{"compound": "CsNdO2", "space_group": "P63/mmc, No. 194", "method": "DFT-r2SCAN", "static relative permittivity": 18.7}
{"compound": "KZn4P3", "space_group": "R-3m, No. 166", "system": "self-trapped hole", "method": "DFT-r2SCAN", "remark": "no self-trapped carrier was found", "polaron binding energy [eV]": 0.00}
{"compound": "Mg2MnAsO6", "space_group": "P1, No. 1", "system": "at 300 K", "method": "r2SCAN+U", "median mean free path of heat carriers [nm]": 46, "median velocity of the phonons responsible for heat conduction [km s⁻¹]": 4.5, "median heat-carrier lifetime [ps]": 8.8}
{"compound": "Mg5NiPt4", "space_group": "P4/mmm, No. 123", "method": "DFT-r2SCAN", "ε_2^inter(3 eV)": 9.7, "ε_2^inter(5 eV)": 4.7}